First-principles data

compound, space group, functional, remark, total magnetic moment per formula unit [μB]
tetragonal Hf2C, "P4_2/mnm, no. 136", r²SCAN, -, 0.00
orthorhombic TaNiH3, "Cmcm, no. 63", r²SCAN, -, 0.00
triclinic Au3SeF, "P-1, no. 2", r²SCAN+rVV10, -, 0.00
cubic In3O4, "Fd-3m, no. 227", r²SCAN, -, 0.00
Nb2I2Br5Cl, P1, r²SCAN, -, 0.00
hexagonal Gd3ZnAlS7, "P6_3, no. 173", r²SCAN, the magnetic order is undecided, 0.00
trigonal Ni6Sc2O9, "P-31m, no. 162", r²SCAN+U, -, 0.00
tetragonal Ba4Fe3O10, "I4/mmm, no. 139", r²SCAN+U, -, 12.00
orthorhombic CoPtB, "Ima2, no. 46", GGA-PBEsol, another spin order may be lower, 0.65
hexagonal WV3C2N2, "P-6m2, no. 187", r²SCAN, another spin order may be lower, 2.50
rhombohedral Cs3Ba2SbBr4, "R-3m, no. 166", r²SCAN+rVV10, -, 0.00
hexagonal Co6NiRh, "P-6m2, no. 187", r²SCAN, -, 12.36